{"formula": "L10 TiRh", "xc": "GGA-PBEsol", "total magnetization [μB per formula unit]": 0.00}
{"formula": "silver chloride Ag5Cl7", "sg": "P-1", "xc": "r²SCAN+rVV10", "total magnetization [μB per formula unit]": 0.00}
{"formula": "B33 ZrNi", "xc": "r²SCAN", "total magnetization [μB per formula unit]": 0.00}
{"formula": "Cs4CuGe2O7", "sg": "P-1", "xc": "r²SCAN", "total magnetization [μB per formula unit]": 0.00}
{"formula": "copper nickel oxide CuNiO2", "sg": "C2/c", "xc": "AM05", "remark": "other calculations of this phase find no net moment", "total magnetization [μB per formula unit]": 0.87}
{"formula": "Ti6MoCo intermetallic", "sg": "I4/mmm", "xc": "r²SCAN", "total magnetization [μB per formula unit]": 0.00}
{"formula": "KNO3", "sg": "Pccn", "xc": "GGA-PBE", "total magnetization [μB per formula unit]": 0.00}
{"formula": "TiGeMoO6", "sg": "Cmmm", "xc": "r²SCAN+U", "total magnetization [μB per formula unit]": 0.00}
{"formula": "Hf6TiMnPd4 intermetallic", "sg": "I4mm", "xc": "mBEEF", "remark": "not the ground state; doubtful", "total magnetization [μB per formula unit]": 2.06}
{"formula": "tungsten vanadium molybdenum telluride WVMo2Te8", "sg": "P3m1", "xc": "DFT-LDA", "remark": "another spin order may be lower", "total magnetization [μB per formula unit]": 0.78}
{"formula": "SrLaON", "sg": "P4/mmm", "xc": "HSE", "total magnetization [μB per formula unit]": 0.00}
{"formula": "strontium europium gold antimonide SrEuAuSb", "sg": "F-43m", "xc": "r²SCAN+rVV10", "total magnetization [μB per formula unit]": 7.0}
{"formula": "cesium gadolinium fluoride CsGdF4", "sg": "Pnma", "xc": "r²SCAN", "remark": "the magnetic order is undecided", "total magnetization [μB per formula unit]": 7.00}
{"formula": "Rh4CoNi5 intermetallic", "sg": "C2/m", "xc": "GGA-PBEsol", "total magnetization [μB per formula unit]": 5.67}
{"formula": "Na2AgF4", "sg": "P21/c", "xc": "r²SCAN", "total magnetization [μB per formula unit]": 0.00}
{"formula": "Li2Mn2(PO4)3", "sg": "P21/c", "xc": "r²SCAN+U", "remark": "the magnetic order is undecided", "total magnetization [μB per formula unit]": 0.00}